DFT results

We ran vdW-DF-C09 on monoclinic AgCd$_2$InSe$_4$ (space group Cm) and found that its cell volume (Z = 2) is 449.7 Å³.

We ran HSE06 hybrid DFT on tetragonal Na$_6$PNbS$_8$ (space group P-4m2) and found that its cell volume is 646.3 Å³, its number of atoms in the cell is 16 and its volume per atom is 40.39 Å³.

When cubic BaNdPt$_4$ (space group F-43m) is calculated with r2SCAN meta-GGA, the unit-cell volume (Z = 4) is 485.9 Å³ and the volume per atom is 20.24 Å³.

We ran r²SCAN+rVV10 on monoclinic GeS (space group P2$_1$/m) and found that its unit cell volume is 85.74 Å³ and its number of atoms in the cell is 4.

We ran r²SCAN+U on monoclinic Bi$_2$ZnFe$_2$O$_8$(OH)$_2$ (space group P2$_1$/c) and found that its cell volume V is 415.1 Å³, its number of formula units Z is 2 and its volume per atom is 12.21 Å³.

When SrMgS2 (space group R-3m) is calculated with LAK, the cell volume (hexagonal axes) is 270.9 Å³ and the number of atoms in the cell is 12.

When hexagonal Ti$_2$RhAl$_3$ (space group P6$_3$/mmc) is calculated with r2SCAN meta-GGA, the volume of the unit cell is 185.9 Å³ and the number of formula units Z is 2.

When trigonal Y$_3$AuZn$_2$ (space group P-3m1) is calculated with DFT (PBEsol), the cell volume is 132.2 Å³ and the number of atoms in the cell is 6.

We ran r2SCAN meta-GGA on In6GaAlP8 (space group R3m) and found that its unit cell volume (hexagonal axes) is 1170 Å³, its number of atoms in the cell is 48 and its volume per atom is 24.38 Å³.

When MnIr3 (space group Pm-3m) is calculated with SevenNet-0 (machine-learned potential), the unit-cell volume is 55.52 Å³ and the number of formula units Z is 1.

We ran r²SCAN+rVV10 on trigonal Sn$_3$HfS$_3$Se$_5$ (space group P3m1) and found that its cell volume is 298.8 Å³, its number of atoms in the cell is 12 and its volume per atom is 24.90 Å³.

When FeCoSi (space group P-62m) is calculated with r2SCAN meta-GGA, the cell volume (Z = 3) is 102.3 Å³.